Calculated properties

orthorhombic Zn2SnGeN4 (Pmn21) by r2SCAN meta-GGA => lattice thermal conductivity κ_a at 300 K from r2SCAN BTE calculations 47.48 W m⁻¹ K⁻¹, BTE-calculated b-direction phonon thermal conductivity κ_ph at 300 K in r2SCAN 39.21 W m⁻¹ K⁻¹, phonon thermal conductivity along the c axis at 300 K from r2SCAN Boltzmann transport calculations 47.36 W m⁻¹ K⁻¹, phonon mean-free-path at a normalised accumulated thermal conductivity of 0.5 at 300 K (Peierls–Boltzmann equation, r²SCAN) 384.6 nm, mean κ_lat at 300 K with no phonon–isotope scattering (r2SCAN phonon BTE) 48.19 W m⁻¹ K⁻¹, 4ph scattering rate Γ_4ph normalised by the total rate for heat-carrying modes at 300 K (BTE with r2SCAN force constants) 3.4 %
rhombohedral ScInO3 (R-3) by G0W0@r2SCAN, with spin-orbit coupling where it matters, at 300 K => hole DOS effective mass (G0W0) 10.25 m_0
tetragonal NiGa5 (I4/mcm), (001) surface, terminated by half a plane of Ga, with 2 Ga beneath by r2SCAN meta-GGA => specific surface energy 0.91 J m-2
RbKNaAs (P63mc) by DFT (PBEsol) => frequency of the lowest Γ-point optical mode (negative values denote imaginary frequencies) 45.39 1/cm
Ba3SnGe2O8 (P-3m1) by r2SCAN meta-GGA => shear modulus μ 26.3 GPa, Young's modulus (Y) 70.7 GPa, negative ratio of transverse to axial strain 0.34, volumetric mass density 5.69 g cm⁻³, incompressibility K 74.4 GPa, universal anisotropy index A^U 1.5
Cs2LiGdI6 (Fm-3m) by r2SCAN+rVV10 => spin splitting between the valence band edges 0.01 eV, conduction band edge splitting ΔE_c between spin channels 0.68 eV
trigonal Ba3Fe2RuO9 (P-3m1) by r2SCAN+U => relative change in magnetic moment per unit volumetric strain, (dM/M)/(dV/V) 0.09, incompressibility K 142 GPa
cubic In2SiF6 (Fm-3m) by r2SCAN meta-GGA => energy above the ground-state hull 23 meV per atom, crystal binding energy relative to isolated atoms 4.37 eV/atom, volumetric mass density 4.11 g cm⁻³